DFT results

DFT-PBEsol gives the (201) facet of Ag₉Ba [C2/m] a work function of 3.1 eV.